a learned potential, on slabs that it relaxed and DFT didn't run on KIr2ZnGe2 in P4/nmm, #129 finished: mean surface energy of the equilibrium shape, from slabs that a learned potential relaxed and DFT didn't = 0.30 J/m², share of the equilibrium shape on its main form of face, from slabs that a learned potential relaxed and DFT didn't = 82 %, flatness of the equilibrium shape, from slabs that a learned potential relaxed and DFT didn't = 8.88, elongation of the equilibrium shape, from slabs that a learned potential relaxed and DFT didn't = 1, sphericity of the equilibrium shape, from slabs that a learned potential relaxed and DFT didn't = 0.47
a learned potential, on slabs that it relaxed and DFT didn't run on Sr3B3N4SCl in Cmc21, #36 finished: mean surface energy of the equilibrium shape, from slabs that a learned potential relaxed and DFT didn't = 0.47 J/m², share of the equilibrium shape on its main form of face, from slabs that a learned potential relaxed and DFT didn't = 46 %, flatness of the equilibrium shape, from slabs that a learned potential relaxed and DFT didn't = 1.33, elongation of the equilibrium shape, from slabs that a learned potential relaxed and DFT didn't = 2.58, sphericity of the equilibrium shape, from slabs that a learned potential relaxed and DFT didn't = 0.76
a learned potential, on slabs that it relaxed and DFT didn't run on HoNi2Si3 in I4/mmm, face: (1 1 4) finished: mean surface energy of the equilibrium shape, from slabs that a learned potential relaxed and DFT didn't = 1.90 J/m², share of the equilibrium shape on its main form of face, from slabs that a learned potential relaxed and DFT didn't = 58.8 %, flatness of the equilibrium shape, from slabs that a learned potential relaxed and DFT didn't = 1, elongation of the equilibrium shape, from slabs that a learned potential relaxed and DFT didn't = 1.11, sphericity of the equilibrium shape, from slabs that a learned potential relaxed and DFT didn't = 0.94, share of the equilibrium shape on {114}, from slabs that a learned potential relaxed and DFT didn't = 59 %